Calculated properties

ReMn₃B₄ (rhenium manganese boride) (No. 6) by r2SCAN meta-GGA => ρ_calc 9.13 g cm⁻³, energy relative to the most stable decomposition products 3 meV/atom, atomisation energy per atom 5.69 eV atom⁻¹, D(EF) 0.31 per eV per atom